Computed values

WO3 (tungstic oxide) (space group Pm-3m, no. 221) by DFT (LDA) -> unit cell volume (4 atoms) 54.47 Å³, volume per atom 13.62 Å³
Na-Cd-Pb compound NaCdPb2 (space group I4/mmm, no. 139) by DFT (LDA) -> unit cell volume (Z = 4) 403.2 Å³